First-principles data

PtTi2Te6 (P-31m) was studied in r2SCAN+rVV10, where its 5p-projected electron count per Te site in the occupied bands equals 4.3 and its occupied Te 5p band center relative to the Fermi level equals -3.19 eV.

Within PBEsol, SrMn2Bi2 (I4/mmm) (at 0.5 GPa) is found to have an average volume per atom of 25.6 Å^3/atom.